B3 Co2 Ni2 (C2/c, No. 15) was studied in DFT-PBE, where its unit cell volume equals 234.6 Å³ and its number of atoms in the cell equals 28.
Within DFT-PBEsol, Ca2 Co3 Pb1 (R-3m, No. 166) is found to have a unit cell volume (hexagonal axes, Z = 3) of 317.7 Å³.
Within DFT-r2SCAN, Ga2 In1 (I4/mmm, No. 139) is found to have a unit cell volume of 125.6 Å³, a number of formula units Z of 2 and a volume per atom of 20.93 Å³.
Bi2 Ni3 Sn2 (C2/m, No. 12) was studied in PET-OMat-S (machine-learned potential), where its unit cell volume (Z = 2) equals 276.2 Å³.